Task: estimate the SG4 result for Bi2Ge2O7 [C2/m].
Answer: cell volume 327.4 Å³ and number of atoms in the cell 22

Q: What does r2SCAN give for Cr7Se8 [C2/m]?
A: The cell volume is 589.2 Å³ and the number of atoms in the cell is 30.

Task: estimate the LDA result for RbMnSe2 [I-4m2].
Answer: cell volume (Z = 2) 203.3 Å³

Task: estimate the AM05 result for Zr3PtAl3Ge2 [P-62m].
Answer: cell volume 154.9 Å³ and number of formula units Z 1

Task: estimate the PBE result for YNi2P2 [I4/mmm].
Answer: cell volume (Z = 2) 142.2 Å³

Task: estimate the PBEsol result for In2GaP3 [Imm2].
Answer: cell volume (12 atoms) 282.1 Å³

Task: estimate the PBE+D3(BJ) result for ZrGeTe [P4/nmm].
Answer: cell volume 125.8 Å³ and number of formula units Z 2

Task: estimate the MACE-MPA-0 (machine-learned potential) result for LiOsSi2O6 [Fm-3m].
Answer: cell volume 454.9 Å³, number of formula units Z 4 and volume per atom 11.37 Å³

Q: What does r2SCAN give for K3BaMg8Ga3F24 [Pm-3m]?
A: The cell volume (39 atoms) is 505.0 Å³.

Q: What does MACE-MPA-0 (machine-learned potential) give for BSbO4 [F-43m]?
A: The cell volume (24 atoms) is 451.5 Å³.

Task: estimate the PBE+D3(BJ) result for WMoSe3Te [Pmn2_1].
Answer: cell volume 251.2 Å³ and number of formula units Z 2

Q: What does rSCAN give for Be2Si2As3P [Pm]?
A: The cell volume is 147.6 Å³, the number of formula units Z is 1 and the volume per atom is 18.45 Å³.

Task: estimate the PBEsol result for GaAl6P4As3 [R3m].
Answer: cell volume (hexagonal axes) 900.6 Å³ and number of formula units Z 3

Q: What does r2SCAN+D3(BJ) give for As3TeS2 [P-3m1]?
A: The cell volume (12 atoms) is 273.7 Å³ and the volume per atom is 22.81 Å³.

Q: What does HSE06 give for CaFe2Si2 [Fmmm] (remark: doubtful: the cell isn't fully relaxed)?
A: The cell volume is 311.8 Å³ and the number of formula units Z is 4.

Q: What does r2SCAN+rVV10 give for LaBiFe2O6 [R-3]?
A: The cell volume (hexagonal axes) is 714.6 Å³ and the number of formula units Z is 6.

Q: What does r2SCAN+rVV10 give for PbS [P6_3mc]?
A: The cell volume is 108.0 Å³ and the number of formula units Z is 2.

Q: What does PBEsol+D3(BJ) give for Mg5SeS2Te2 [Imm2]?
A: The cell volume is 537.5 Å³ and the number of formula units Z is 2.

Q: What does r2SCAN give for LuAlO3 perovskite?
A: The cell volume is 198.4 Å³ and the number of formula units Z is 4.

Q: What does PET-MAD-S 1.6 (machine-learned potential) give for CaCu3Zn2 [Cmmm]?
A: The cell volume (12 atoms) is 186.6 Å³.

Task: estimate the rev-vdW-DF2 result for yellow TlI.
Answer: cell volume 313.0 Å³ and number of atoms in the cell 8

Q: What does LDA give for ordered Ge1.5Si0.5HfN4 [C2]?
A: The cell volume is 306.8 Å³, the number of atoms in the cell is 28 and the volume per atom is 10.96 Å³.

Task: estimate the r2SCAN result for Mg4As2O [Fd-3m].
Answer: cell volume (56 atoms) 1097 Å³

Q: What does PBEsol give for KBiO2 [R-3m]?
A: The cell volume (hexagonal axes, 12 atoms) is 211.1 Å³ and the volume per atom is 17.59 Å³.

Task: estimate the PET-MAD-S 1.6 (machine-learned potential) result for In2TeS [Fmmm].
Answer: cell volume 958.6 Å³ and number of formula units Z 8

Task: estimate the r2SCAN+D3(BJ) result for Al5As4Bi [I-4].
Answer: cell volume (Z = 2) 483.5 Å³ and volume per atom 24.18 Å³

Q: What does r2SCAN give for KLaBaF6 [P3] (remark: doubtful)?
A: The cell volume (Z = 1) is 147.1 Å³ and the volume per atom is 16.34 Å³.

Q: What does optB88-vdW give for SrMg2S3 [P-3m1]?
A: The cell volume (6 atoms) is 126.3 Å³ and the volume per atom is 21.05 Å³.

Task: estimate the PBEsol result for ScCoH6 [R-3m].
Answer: cell volume (hexagonal axes) 155.0 Å³ and number of atoms in the cell 24

Task: estimate the r2SCAN result for Sr2CaZn3 [P4/mmm].
Answer: cell volume (Z = 1) 165.6 Å³

Q: What does r2SCAN give for BaTi2Tc3 [P4/nmm]?
A: The cell volume (12 atoms) is 269.5 Å³ and the volume per atom is 22.46 Å³.

Task: estimate the PBEsol result for Ge2N2O [Imm2].
Answer: cell volume 138.3 Å³, number of atoms in the cell 10 and volume per atom 13.83 Å³